Calculated properties

Calculations on interstitial Te in PbSnTe2 [R3m] (in the growth that favours it most) with r2SCAN+rVV10 with HSE06 band edges (remark: further charges may be stable) yield a formation energy for EF in the middle of the band gap of 0.90 eV.
Calculations on CoFeGeV [No. 216] with PBEsol yield a softest optical mode frequency at q = 0 (negative if unstable) of 201.1 cm-1.
Calculations on Ca4Ta2O9 [P-3c1] with r2SCAN yield a root-mean-square displacement of Ca along one axis at 0 K of 0.046 angstrom, a root-mean-square displacement of Ta along one axis at 0 K of 0.028 angstrom and a root-mean-square displacement of O along one axis at 0 K of 0.056 angstrom.
Calculations on L12 Rh₃Ti with r2SCAN yield a vibrational Helmholtz free energy at 50 K of 32 meV per atom, a vibrational Helmholtz free energy at 100 K of 30 meV per atom, a vibrational Helmholtz free energy at 200 K of 13 meV per atom, a vibrational Helmholtz free energy at 298 K of -14 meV per atom, a vibrational Helmholtz free energy at 600 K of -140 meV per atom and a vibrational Helmholtz free energy at 1000 K of -366 meV per atom.
Calculations on InMgRh₂ [No. 123] with r2SCAN yield a principal EFG component Vzz at the In site of 3.87 ×10²¹ V/m², an asymmetry parameter η of the In EFG tensor of 0.00, a size of the In NMR quadrupolar coupling CQ of 72.3 MHz and a maximum indium nuclear quadrupole resonance (NQR) frequency of 12.0 MHz.
With HSE06, we obtain for RbTiNbO5 [Pnma] a computed smallest direct gap of 4.61 eV and a computed Eg^SOC of 4.42 eV.
With r2SCAN, we obtain for Pb3O4 [Pbam] a dimensionless Fröhlich coupling strength for electrons of 1.83, a stabilisation energy of the electron polaron of 77 meV, an e⁻ polaron eff. mass of 0.85 m_e, a Fröhlich coupling constant α for holes of 1.76, a hole polaron stabilization energy of 75 meV and a h⁺ polaron eff. mass of 0.79 m_e.
With HSE06+BSE, we obtain for CsI₂KO₆ [No. 6] (+1.5% biaxial strain in the (001) plane) an EB of the lowest-lying direct exciton of 0.861 eV, a lowest bright exciton energy of 3.509 eV and a refractive index n at 589 nm with electron-hole interaction of 1.915.
With MN12-SX, we obtain for phenacite-type Ge₃N₄ a computed Eg of 3.24 eV.
With HSE06, we obtain for Br₁₆Cd₃Zn₅ [No. 5] a computed smallest direct gap of 4.09 eV.
With LDA+U, we obtain for Cu₂O₃ (010) [No. 43] (14.9 Å film) a CBM depth below vacuum of 7.12 eV.
Calculations on valence-band holes in BaO₆Sb₂ [No. 162] with r2SCAN + SOC yield a maximum PF/τ at 300 K of 28 ×10¹⁰ W/(m K² s), a maximum PF/τ at 600 K of 31 ×10¹⁰ W/(m K² s) and a maximum PF/τ at 900 K of 30 ×10¹⁰ W/(m K² s).
With r2SCAN with HSE06 band edges, we obtain for Ho on Na's site in NaErS2 [R-3m] (remark: further charges may be stable; 4f levels left out) a (2+/+) charge transition level above the VBM of 3.05 eV, a (2+/+) charge transition level below the CBM of 0.20 eV, a (+/0) charge transition level above the VBM of 3.20 eV and a (+/0) charge transition level below the CBM of 0.05 eV.
With r2SCAN, we obtain for a tantalum substitutional on rhodium (Ta_Rh) in CsCl-type InRh (3.12% Ta) a density of states within about 0.4 eV of the Fermi energy of 0.440 states/eV per atom.
With r2SCAN, we obtain for InMg₂Rh₂Sc₅ [No. 127] a Drude plasma energy ħΩ_p of 2.72 eV, a root-mean-square Fermi velocity of 2.83 ×10⁵ m/s, a ρλ of 21.8 ×10⁻¹⁶ Ω m², a ħω_p,min of 2.40 eV, an ωp,max of 3.28 eV and a figure of merit ρλ along the optimal transport axis of 19.5 ×10⁻¹⁶ Ω m².
With r2SCAN, we obtain for Ir₄PtV₅ [No. 123] a 3d-projected local density of states at the Fermi level per eV per vanadium atom of 1.30, a 5d-projected local density of states at the Fermi level per eV per iridium atom of 0.48 and a 5d-projected local density of states at the Fermi level per eV per platinum atom of 0.22.